First-principles data

r2SCAN+rVV10 predicts that C25H31O2Rh in P1 has a B/G of 1.91, a longitudinal sound velocity vL of 3.69 km s⁻¹, a transverse elastic wave velocity vt of 2.05 km s⁻¹, a mean sound velocity vm of 2.28 km s⁻¹, a Debye temperature θD of 334 K and a theoretical minimum κL of 1.0 W/(m K). r²SCAN predicts that Sc2CoNiGa in Imm2 (remark: metallic, and in good metals electrons carry most of the heat) has a B/G of 2.48, a longitudinal sound velocity vL of 5.49 km s⁻¹, a transverse elastic wave velocity vt of 2.81 km s⁻¹, a mean sound velocity vm of 3.15 km s⁻¹, a Debye temperature θD of 375 K and a theoretical minimum κL of 0.99 W/(m K). r²SCAN predicts that hexagonal Pb3CuZr5 in #193 (remark: metallic, and in good metals electrons carry most of the heat) has a B/G of 1.66, a longitudinal sound velocity vL of 4.53 km s⁻¹, a transverse elastic wave velocity vt of 2.62 km s⁻¹, a mean sound velocity vm of 2.90 km s⁻¹, a Debye temperature θD of 309 K and a theoretical minimum κL of 0.69 W/(m K). r²SCAN gives orthorhombic VMnCuS4 in #74 (remark: metallic, and in good metals electrons carry most of the heat) a B/G of 2.29, a longitudinal sound velocity vL of 5.97 km s⁻¹, a transverse elastic wave velocity vt of 3.14 km s⁻¹, a mean sound velocity vm of 3.51 km s⁻¹, a Debye temperature θD of 405 K and a theoretical minimum κL of 1.0 W/(m K). r²SCAN gives rhombohedral GaInZnO4 in #160 a B/G of 2.84, a longitudinal sound velocity vL of 6.44 km s⁻¹, a transverse elastic wave velocity vt of 3.15 km s⁻¹, a mean sound velocity vm of 3.54 km s⁻¹, a Debye temperature θD of 465 K and a theoretical minimum κL of 1.4 W/(m K). r²SCAN predicts that Ca6Pt2N in P21/c (remark: metallic, and in good metals electrons carry most of the heat) has a B/G of 2.05, a longitudinal sound velocity vL of 3.89 km s⁻¹, a transverse elastic wave velocity vt of 2.11 km s⁻¹, a mean sound velocity vm of 2.36 km s⁻¹, a Debye temperature θD of 238 K and a theoretical minimum κL of 0.52 W/(m K). r²SCAN gives trigonal Sc2YAs3 in #164 (remark: metallic, and in good metals electrons carry most of the heat) a B/G of 1.49, a longitudinal sound velocity vL of 5.70 km s⁻¹, a transverse elastic wave velocity vt of 3.39 km s⁻¹, a mean sound velocity vm of 3.76 km s⁻¹, a Debye temperature θD of 400 K and a theoretical minimum κL of 0.89 W/(m K). r²SCAN predicts that tetragonal NbLaGe in #129 (remark: metallic, and in good metals electrons carry most of the heat) has a B/G of 1.86, a longitudinal sound velocity vL of 4.22 km s⁻¹, a transverse elastic wave velocity vt of 2.36 km s⁻¹, a mean sound velocity vm of 2.63 km s⁻¹, a Debye temperature θD of 272 K and a theoretical minimum κL of 0.60 W/(m K). r2SCAN+rVV10 predicts that orthorhombic AlScBa2Te5 in #36 has a B/G of 1.92, a longitudinal sound velocity vL of 3.27 km s⁻¹, a transverse elastic wave velocity vt of 1.82 km s⁻¹, a mean sound velocity vm of 2.02 km s⁻¹, a Debye temperature θD of 185 K and a theoretical minimum κL of 0.36 W/(m K). r2SCAN+rVV10 predicts that TeF6 in Pnma has a B/G of 1.49, a longitudinal sound velocity vL of 2.50 km s⁻¹, a transverse elastic wave velocity vt of 1.49 km s⁻¹, a mean sound velocity vm of 1.65 km s⁻¹, a Debye temperature θD of 205 K and a theoretical minimum κL of 0.53 W/(m K). r2SCAN+rVV10 gives orthorhombic CrAsS3 in #62 a B/G of 1.53, a longitudinal sound velocity vL of 4.27 km s⁻¹, a transverse elastic wave velocity vt of 2.52 km s⁻¹, a mean sound velocity vm of 2.80 km s⁻¹, a Debye temperature θD of 310 K and a theoretical minimum κL of 0.72 W/(m K). r2SCAN+U predicts that orthorhombic MnSeO3 in #62 has a B/G of 2.06, a longitudinal sound velocity vL of 5.47 km s⁻¹, a transverse elastic wave velocity vt of 2.97 km s⁻¹, a mean sound velocity vm of 3.31 km s⁻¹, a Debye temperature θD of 426 K and a theoretical minimum κL of 1.2 W/(m K). r²SCAN gives tetragonal Ag3CuMg4 in #123 (remark: metallic, and in good metals electrons carry most of the heat) a B/G of 2.14, a longitudinal sound velocity vL of 4.49 km s⁻¹, a transverse elastic wave velocity vt of 2.41 km s⁻¹, a mean sound velocity vm of 2.69 km s⁻¹, a Debye temperature θD of 310 K and a theoretical minimum κL of 0.77 W/(m K). r2SCAN+rVV10 gives monoclinic Sn5MnSe6 in #12 a B/G of 1.91, a longitudinal sound velocity vL of 3.83 km s⁻¹, a transverse elastic wave velocity vt of 2.13 km s⁻¹, a mean sound velocity vm of 2.37 km s⁻¹, a Debye temperature θD of 238 K and a theoretical minimum κL of 0.51 W/(m K). r²SCAN gives In4GeS4 in Pa-3 a B/G of 1.69, a longitudinal sound velocity vL of 3.53 km s⁻¹, a transverse elastic wave velocity vt of 2.03 km s⁻¹, a mean sound velocity vm of 2.26 km s⁻¹, a Debye temperature θD of 227 K and a theoretical minimum κL of 0.48 W/(m K). r²SCAN gives Lu2Ni2In in Cmmm (remark: metallic, and in good metals electrons carry most of the heat) a B/G of 2.10, a longitudinal sound velocity vL of 3.84 km s⁻¹, a transverse elastic wave velocity vt of 2.07 km s⁻¹, a mean sound velocity vm of 2.31 km s⁻¹, a Debye temperature θD of 258 K and a theoretical minimum κL of 0.62 W/(m K). r²SCAN gives monoclinic VNaTeO5 in #14 a B/G of 1.59, a longitudinal sound velocity vL of 4.12 km s⁻¹, a transverse elastic wave velocity vt of 2.41 km s⁻¹, a mean sound velocity vm of 2.68 km s⁻¹, a Debye temperature θD of 332 K and a theoretical minimum κL of 0.86 W/(m K). r²SCAN predicts that Zr6GaTe2 in P-62m (remark: metallic, and in good metals electrons carry most of the heat) has a B/G of 2.43, a longitudinal sound velocity vL of 4.97 km s⁻¹, a transverse elastic wave velocity vt of 2.56 km s⁻¹, a mean sound velocity vm of 2.87 km s⁻¹, a Debye temperature θD of 305 K and a theoretical minimum κL of 0.72 W/(m K). r²SCAN gives orthorhombic Ga2NiSc2 in #38 (remark: metallic, and in good metals electrons carry most of the heat) a B/G of 1.89, a longitudinal sound velocity vL of 5.33 km s⁻¹, a transverse elastic wave velocity vt of 2.97 km s⁻¹, a mean sound velocity vm of 3.30 km s⁻¹, a Debye temperature θD of 382 K and a theoretical minimum κL of 0.95 W/(m K). r²SCAN gives monoclinic ZnC4O4·2H2O in #15 a B/G of 2.74, a longitudinal sound velocity vL of 4.86 km s⁻¹, a transverse elastic wave velocity vt of 2.41 km s⁻¹, a mean sound velocity vm of 2.70 km s⁻¹, a Debye temperature θD of 372 K and a theoretical minimum κL of 1.1 W/(m K). r²SCAN gives Pt5Zn in Cmmm (remark: metallic, and in good metals electrons carry most of the heat) a B/G of 3.31, a longitudinal sound velocity vL of 4.25 km s⁻¹, a transverse elastic wave velocity vt of 1.97 km s⁻¹, a mean sound velocity vm of 2.22 km s⁻¹, a Debye temperature θD of 268 K and a theoretical minimum κL of 0.75 W/(m K). r²SCAN predicts that tetragonal AuPtRhHf in #119 (remark: metallic, and in good metals electrons carry most of the heat) has a B/G of 2.50, a longitudinal sound velocity vL of 4.40 km s⁻¹, a transverse elastic wave velocity vt of 2.25 km s⁻¹, a mean sound velocity vm of 2.52 km s⁻¹, a Debye temperature θD of 296 K and a theoretical minimum κL of 0.77 W/(m K). r²SCAN predicts that Ba2YbSbO6 in Fm-3m has a B/G of 1.70, a longitudinal sound velocity vL of 5.92 km s⁻¹, a transverse elastic wave velocity vt of 3.40 km s⁻¹, a mean sound velocity vm of 3.77 km s⁻¹, a Debye temperature θD of 458 K and a theoretical minimum κL of 1.2 W/(m K). r²SCAN gives tetragonal Ga3CuNd in #107 (remark: metallic, and in good metals electrons carry most of the heat) a B/G of 1.84, a longitudinal sound velocity vL of 4.57 km s⁻¹, a transverse elastic wave velocity vt of 2.56 km s⁻¹, a mean sound velocity vm of 2.85 km s⁻¹, a Debye temperature θD of 322 K and a theoretical minimum κL of 0.78 W/(m K). r2SCAN+U+rVV10 predicts that triclinic VTa2F12 in #2 has a B/G of 1.43, a longitudinal sound velocity vL of 2.90 km s⁻¹, a transverse elastic wave velocity vt of 1.75 km s⁻¹, a mean sound velocity vm of 1.93 km s⁻¹, a Debye temperature θD of 242 K and a theoretical minimum κL of 0.63 W/(m K). r²SCAN predicts that SrCa2Rh in Pnma (remark: metallic, and in good metals electrons carry most of the heat) has a B/G of 2.24, a longitudinal sound velocity vL of 3.58 km s⁻¹, a transverse elastic wave velocity vt of 1.90 km s⁻¹, a mean sound velocity vm of 2.12 km s⁻¹, a Debye temperature θD of 200 K and a theoretical minimum κL of 0.41 W/(m K). r2SCAN+U predicts that Ba2YCr2F11 in P32 has a B/G of 2.69, a longitudinal sound velocity vL of 4.39 km s⁻¹, a transverse elastic wave velocity vt of 2.19 km s⁻¹, a mean sound velocity vm of 2.46 km s⁻¹, a Debye temperature θD of 299 K and a theoretical minimum κL of 0.81 W/(m K). r²SCAN predicts that Ta6MnGa2 in P-62m (remark: metallic, and in good metals electrons carry most of the heat) has a B/G of 2.33, a longitudinal sound velocity vL of 4.78 km s⁻¹, a transverse elastic wave velocity vt of 2.50 km s⁻¹, a mean sound velocity vm of 2.80 km s⁻¹, a Debye temperature θD of 327 K and a theoretical minimum κL of 0.84 W/(m K). r2SCAN+U predicts that tetragonal Cr2La2BaO7 in #139 has a B/G of 1.73, a longitudinal sound velocity vL of 6.62 km s⁻¹, a transverse elastic wave velocity vt of 3.78 km s⁻¹, a mean sound velocity vm of 4.20 km s⁻¹, a Debye temperature θD of 531 K and a theoretical minimum κL of 1.4 W/(m K). r²SCAN predicts that triclinic Mg7H4P6O24 in #2 has a B/G of 1.75, a longitudinal sound velocity vL of 7.94 km s⁻¹, a transverse elastic wave velocity vt of 4.52 km s⁻¹, a mean sound velocity vm of 5.03 km s⁻¹, a Debye temperature θD of 691 K and a theoretical minimum κL of 2.0 W/(m K). r²SCAN predicts that Sc2Mg2IrIn6 in P4/mmm (remark: metallic, and in good metals electrons carry most of the heat) has a B/G of 1.72, a longitudinal sound velocity vL of 4.30 km s⁻¹, a transverse elastic wave velocity vt of 2.46 km s⁻¹, a mean sound velocity vm of 2.73 km s⁻¹, a Debye temperature θD of 292 K and a theoretical minimum κL of 0.66 W/(m K). r²SCAN gives tetragonal GaIn4Mg4 in #139 (remark: metallic, and in good metals electrons carry most of the heat) a B/G of 3.38, a longitudinal sound velocity vL of 3.57 km s⁻¹, a transverse elastic wave velocity vt of 1.65 km s⁻¹, a mean sound velocity vm of 1.85 km s⁻¹, a Debye temperature θD of 195 K and a theoretical minimum κL of 0.48 W/(m K).